Computed values

In$_3$NPSb (space group P3m1, no. 156) by DFT-r2SCAN -> cell volume V (Z = 1) 149.1 Å³
FeCr$_2$As$_{12}$ (space group P2$_1$/c, no. 14) by DFT-PBE -> cell volume V 584.4 Å³, number of atoms in the cell 30
alpha-AuTi by DFT-PBEsol -> cell volume V 65.59 Å³, number of atoms in the cell 4
IrPTe (space group Pca2$_1$, no. 29) by DFT-r2SCAN -> cell volume V (12 atoms) 224.0 Å³